First-principles data

Formula; Symmetry; Theory; Result
molybdenum ditelluride; P-6m2, hexagonal; rVV10; conventional cell volume (3 atoms) 86.87 Å³
YSc3Ru6Ni2; R3m, rhombohedral; PET-OMat-S (machine-learned potential); unit cell volume (hexagonal axes, 36 atoms) 579.1 Å³
silicon diarsenide; P-42m, tetragonal; r2SCAN+rVV10; cell volume (Z = 7) 459.7 Å³
Y4HfC5; I4/m; r2SCAN meta-GGA; "unit cell volume 309.7 Å³; number of atoms in the cell 20"
Ba4Fe3NbO12; R-3m; r2SCAN+U; "conventional cell volume (hexagonal axes) 816.6 Å³; number of atoms in the cell 60"
fcc gold; -; DFT-LDA; "conventional cell volume (4 atoms) 66.22 Å³; volume per atom 16.56 Å³"
Tl2NpGeSe4; P2/m; r2SCAN+rVV10; "unit cell volume 223.5 Å³; number of atoms in the cell 8"
RbIn4As3S2; P-4m2, tetragonal; r2SCAN+rVV10; unit cell volume (Z = 1) 281.1 Å³
ordered Sr0.5Ca0.5ZrO3; P4/mmm, tetragonal; PW91; "volume of the unit cell 143.4 Å³; number of atoms in the cell 10"
La3GeN3O2; Fmm2, orthorhombic; MACE-MPA-0 (machine-learned potential); "volume of the unit cell 1072 Å³; number of formula units Z 8; volume per atom 14.89 Å³"
K3SnBS5; P-1, triclinic; r2SCAN+rVV10; "unit cell volume 546.6 Å³; number of formula units Z 2"
Nb2MoO6(SO4)2; R-3; r2SCAN+rVV10; unit cell volume (hexagonal axes, Z = 3) 731.3 Å³
Co2Rh2IrPt2; C2/m, monoclinic; r2SCAN meta-GGA; cell volume (Z = 2) 191.2 Å³
CoCu; Pmmn, orthorhombic; RPBE; "cell volume V 47.44 Å³; number of atoms in the cell 4; volume per atom 11.86 Å³"
InGa5As6; P3m1; revPBE0; "volume of the conventional unit cell (Z = 1) 289.7 Å³; volume per atom 24.14 Å³"
GdHS; P63/mmc, hexagonal; r2SCAN meta-GGA; "volume of the unit cell 94.02 Å³; number of formula units Z 2; volume per atom 15.67 Å³"
CuZrP2; P4/nmm, tetragonal; PET-OMAD-S (machine-learned potential); cell volume V (8 atoms) 116.6 Å³
KInO2; P63/mmc, hexagonal; r2SCAN+D3(BJ)-ATM; "cell volume V 114.6 Å³; number of atoms in the cell 8; volume per atom 14.33 Å³"
Zr2PdPtCu2In2; P-4m2; DFT (PBEsol); "conventional cell volume (8 atoms) 134.7 Å³; volume per atom 16.83 Å³"
NiFe; Pmmn, orthorhombic; DFT-LDA; "conventional cell volume 41.55 Å³; number of formula units Z 2"
Lu3SiC; Cmcm, orthorhombic; r2SCAN meta-GGA; "conventional cell volume 398.4 Å³; number of atoms in the cell 20"
Y6Ni2Rh; Immm, orthorhombic; r2SCAN meta-GGA; unit cell volume (Z = 4) 857.9 Å³
Ca2HgP2; I4/mmm, tetragonal; BLYP; "unit cell volume 288.7 Å³; number of formula units Z 2"
Ga5Sb3Se3; Pmm2, orthorhombic; PBE0; "cell volume V 310.6 Å³; number of atoms in the cell 11; volume per atom 28.24 Å³"
FeNi8Ag2; C2/m, monoclinic; DFT (PBEsol); "volume of the conventional unit cell 255.1 Å³; number of formula units Z 2; volume per atom 11.60 Å³"
LiSr2ReN4; P21/m, monoclinic; r2SCAN meta-GGA; conventional cell volume (Z = 2) 238.2 Å³
ordered Sc0.25Al0.75N; Cm, monoclinic; r2SCAN meta-GGA; volume of the conventional unit cell (16 atoms) 181.6 Å³
NaCaCl3; R-3, rhombohedral; r2SCAN meta-GGA; "unit cell volume (hexagonal axes) 794.4 Å³; number of atoms in the cell 30"
Mo3Sb7; Im-3m; r2SCAN+D4; unit cell volume (Z = 4) 881.2 Å³
Sr9Ge5; P63/m, hexagonal; r2SCAN meta-GGA; "unit cell volume 927.4 Å³; number of atoms in the cell 28; volume per atom 33.12 Å³"
Sc2Hf2ZrPt5; Cmcm, orthorhombic; r2SCAN meta-GGA; "conventional cell volume 749.6 Å³; number of formula units Z 4; volume per atom 18.74 Å³"
RbLiRhF6; P312, trigonal; r2SCAN meta-GGA; "volume of the unit cell 146.2 Å³; number of atoms in the cell 9; volume per atom 16.25 Å³"